DFT results

Ti5CO5 (C2/m) by r²SCAN+rVV10 → total spin moment 0.00 μB per formula unit
β-Ga2O3 (C2/m) by r²SCAN+rVV10 → total spin moment 0.00 μB per formula unit
Co4GeBi (P-6m2) by GGA-PBE (remark: doubtful; another spin order may be lower) → total spin moment 2.43 μB per formula unit
MnLiI4 (P2/m) by r²SCAN+U+rVV10 → total spin moment 4.00 μB per formula unit
AlInP2 (Pna21) by r²SCAN → total spin moment 0.00 μB per formula unit
Fe2HgSe4 (Pc) by r²SCAN+rVV10 → total spin moment 0.00 μB per formula unit
CrFeN2 (P-4m2) by GGA-PBEsol → total spin moment 0.48 μB per formula unit
lithium diselenide (P-1) by r²SCAN+rVV10 → total spin moment 0.00 μB per formula unit
ReTiS4 (P-3m1) by GGA-PBEsol → total spin moment 0.00 μB per formula unit
K2Nb3Se6 (Amm2) by r²SCAN → total spin moment 0.00 μB per formula unit
Y2NCl3 (C2/c) by GGA-PBE → total spin moment 0.00 μB per formula unit
Ta9W (Cmme) by r²SCAN → total spin moment 0.00 μB per formula unit